First-principles data

formula, symmetry, functional, calculated band gap by DD-RSH-CAM [eV]
GaAc2N3, C2/c, DD-RSH-CAM, 2.89
BaGeSi3O9, P-6c2, DD-RSH-CAM, 8.49
Sn2P2S6 (tin hexathiohypodiphosphate), R-3, DD-RSH-CAM, 2.22